Simulation summary

crystal	symmetry	method	result
AlGeLa$_{2}$	No. 11	DFT (r2SCAN)	distance to the convex hull 34 meV atom⁻¹; E$_{coh}$ per atom 4.58 eV atom⁻¹; density of states at the Fermi energy 0.37 per eV per atom; band-structure Sommerfeld coefficient γ$_{band}$ 3.44 mJ/(mol K²); density ρ 5.55 g cm⁻³
Mn$_{3}$O$_{8}$Pt	No. 166	r2SCAN+U+rVV10	isochoric heat capacity C$_{V}$ at T = 50 K 20 J/(mol K); isochoric heat capacity C$_{V}$ at T = 100 K 56 J/(mol K); isochoric heat capacity C$_{V}$ at T = 200 K 145 J/(mol K); isochoric heat capacity C$_{V}$ at T = 298 K 206 J/(mol K); isochoric heat capacity C$_{V}$ at T = 600 K 271 J/(mol K); isochoric heat capacity C$_{V}$ at T = 1000 K 288 J/(mol K)